First-principles data

In1 Pd1 Pt1 Sc1 (F-43m, cubic)
functional: DFT (r2SCAN)
unit-cell volume: 279.1 Å³
number of atoms in the cell: 16

O3 Ta1 Tl1 (Fd-3m, cubic)
functional: DFT-PBE
cell volume V (Z = 16): 1246 Å³

Na2AgF3 (P-3m1)
functional: DFT-PBEsol
cell volume V (Z = 1): 77.95 Å³

Al1 Cu2 Ga1 O4 (P-3m1, trigonal)
functional: DFT-PBE
unit cell volume: 86.42 Å³
number of atoms in the cell: 8

elpasolite (dipotassium sodium aluminum hexafluoride)
functional: PBE0
unit-cell volume: 544.0 Å³
number of formula units Z: 4
volume per atom: 13.60 Å³

Ag2 Mn1 Se3 (C2/c, monoclinic)
functional: DFT (r2SCAN)
unit cell volume: 525.4 Å³
number of formula units Z: 4
volume per atom: 21.89 Å³

Al1 Co1 Fe1 Ge1 (F-43m, cubic)
functional: DFT (r2SCAN)
cell volume V: 184.3 Å³
number of atoms in the cell: 16

Al2 Fe3 Mn4 (P-1, triclinic)
functional: DFT (r2SCAN)
conventional cell volume (Z = 2): 239.2 Å³

Ca1 La2 Rh4 Sn3 (P-4m2, tetragonal)
functional: DFT (r2SCAN)
volume of the unit cell: 223.4 Å³
number of atoms in the cell: 10

Ac2 Pa1 Rb2 S6 (C2/m, monoclinic)
functional: r2SCAN+rVV10
conventional cell volume (Z = 2): 743.4 Å³
volume per atom: 33.79 Å³

Cu16 Pb1 S32 Si8 Zn7 (Cm, monoclinic)
functional: r2SCANh
unit-cell volume: 2344 Å³
number of atoms in the cell: 128

zinc blende iridium mononitride
functional: DFT-PBEsol
unit cell volume (8 atoms): 97.03 Å³